Calculated properties

With PET-OMat-S (machine-learned potential), we obtain for HfTiSi (space group I4/mmm) (remark: without LO-TO splitting) a highest zone-center phonon frequency of 340 cm-1.
Calculations on Cs$_2$SrOsO$_6$ (space group Fm-3m) with r²SCAN (remark: without LO-TO splitting) yield a highest zone-center phonon frequency of 821 cm-1.
With PBEsol, we obtain for Ca$_4$OS$_3$ (space group Pmn2$_1$) (remark: without LO-TO splitting) a highest zone-center phonon frequency of 374 cm-1.
With r²SCAN, we obtain for Sc$_3$Bi$_2$ (space group R-3m) (remark: without LO-TO splitting) a highest zone-center phonon frequency of 257 cm-1.
Calculations on Ta$_4$Mo$_3$ (space group I4/mmm) with HSE06 (remark: without LO-TO splitting) yield a highest zone-center phonon frequency of 250 cm-1.
With r²SCAN, we obtain for Rb$_2$Ba$_2$BiSb (space group P-4m2) (cell parameters taken from K$_2$Ba$_2$BiSb) (remark: without LO-TO splitting) a highest zone-center phonon frequency of 117 cm-1.
With PET-OMat-S (machine-learned potential), we obtain for Zr$_3$Pd$_2$Si$_3$ (space group Cmcm) (remark: without LO-TO splitting) a highest zone-center phonon frequency of 442 cm-1.
Calculations on AgAsO$_2$ (space group C2) with r²SCAN (remark: without LO-TO splitting) yield a highest zone-center phonon frequency of 775 cm-1.
With r²SCAN, we obtain for Pb$_8$Zn(BO$_3$)$_6$ (space group R-3) (remark: without LO-TO splitting) a highest zone-center phonon frequency of 1265 cm-1.
Calculations on Sr$_2$ScTaO$_6$ (space group P4/mmm) with SOGGA (remark: without LO-TO splitting) yield a highest zone-center phonon frequency of 849 cm-1.
Calculations on ZrNbC2 (space group P-3m1) with PET-OMat-S (machine-learned potential) (remark: without LO-TO splitting) yield a highest zone-center phonon frequency of 659 cm-1.
With r²SCAN, we obtain for LiBa$_4$Pu$_3$O$_{12}$ (space group C2/m) (remark: has imaginary modes; without LO-TO splitting) a highest zone-center phonon frequency of 718 cm-1.
Calculations on W2Se3Te (space group P3m1) (-1.5% biaxial strain in the (0001) plane) with rVV10 (remark: without LO-TO splitting) yield a highest zone-center phonon frequency of 288 cm-1.
Calculations on TiSi (space group P4/mmm) (cell parameters taken from TiAl) with GAM (remark: without LO-TO splitting) yield a highest zone-center phonon frequency of 325 cm-1.
Calculations on WAs$_2$ (space group C2/m) ((010) plane strained biaxially by +2.4%) with PET-OMat-S (machine-learned potential) (remark: without LO-TO splitting) yield a highest zone-center phonon frequency of 262 cm-1.
With r²SCAN+D3(BJ), we obtain for YHBr$_2$ (space group P6$_3$/mmc) ((0001) plane strained biaxially by +2.4%) (remark: without LO-TO splitting) a highest zone-center phonon frequency of 1020 cm-1.
Calculations on Ti$_5$SnSi$_2$ (space group I4/mcm) with SevenNet-0 (machine-learned potential) (remark: without LO-TO splitting) yield a highest zone-center phonon frequency of 407 cm-1.
Calculations on Rh4IrAl5 (space group P4/mmm) with PET-OMat-S (machine-learned potential) (remark: without LO-TO splitting) yield a highest zone-center phonon frequency of 400 cm-1.
Calculations on AlC$_4$N$_2$H$_4$Br$_3$ (space group C2/c) with r²SCAN+rVV10 (remark: without LO-TO splitting) yield a highest zone-center phonon frequency of 3210 cm-1.
With PBEsol, we obtain for LaPdZnSi2 (space group I-4m2) (on the lattice of LaPdZnGe2) (remark: without LO-TO splitting) a highest zone-center phonon frequency of 343 cm-1.
Calculations on LuOs$_2$Ge$_2$ (space group I4/mmm) with LDA (remark: without LO-TO splitting) yield a highest zone-center phonon frequency of 302 cm-1.
Calculations on SnSi3 (space group P-4m2) with r²SCAN (remark: without LO-TO splitting) yield a highest zone-center phonon frequency of 458 cm-1.
With HSE06, we obtain for Co$_2$Ga$_2$Ge (space group P-3m1) (remark: without LO-TO splitting) a highest zone-center phonon frequency of 280 cm-1.
With PBEsol, we obtain for Ca$_3$Ag$_2$Ga (space group Cmmm) (remark: without LO-TO splitting) a highest zone-center phonon frequency of 186 cm-1.
Calculations on BaMgZrSe4 (space group P4/nbm) (+2.4% biaxial strain in the (001) plane, other dimensions held) with r²SCAN (remark: without LO-TO splitting) yield a highest zone-center phonon frequency of 334 cm-1.
With r²SCAN, we obtain for Ba3YRu2O9 (space group P63/mmc) (remark: without LO-TO splitting) a highest zone-center phonon frequency of 792 cm-1.
Calculations on Ge$_2$Sc$_2$Se$_5$ (space group R3m) with r²SCAN+rVV10 (remark: without LO-TO splitting) yield a highest zone-center phonon frequency of 294 cm-1.
With r²SCAN, we obtain for Ca4ZrTi3Si4O20 (space group P-1) (remark: without LO-TO splitting) a highest zone-center phonon frequency of 1004 cm-1.
Calculations on Zr$_3$Sb$_2$ (space group R-3m) with MACE-MPA-0 (machine-learned potential) (remark: without LO-TO splitting) yield a highest zone-center phonon frequency of 166 cm-1.
Calculations on ordered Cs$_{0.5}$K$_{0.5}$AgO$_2$ (space group C2) ((001) plane strained biaxially by -3%) with r²SCAN+D3(BJ) (remark: without LO-TO splitting) yield a highest zone-center phonon frequency of 600 cm-1.
Calculations on LiInSn$_2$Se$_6$ (space group Cc) with HSEsol (remark: without LO-TO splitting) yield a highest zone-center phonon frequency of 280 cm-1.
With r²SCAN+rVV10, we obtain for Sr$_4$P$_2$Te (space group Fd-3m) (remark: without LO-TO splitting) a highest zone-center phonon frequency of 279 cm-1.